DFT results

At the r2SCAN+rVV10 level, Ba$_2$GaAsP [Pmmn] shows an imaginary part of the dielectric constant due to interband transitions at 3 eV of 7.4 and an imaginary part of the dielectric constant due to interband transitions at 5 eV of 7.0.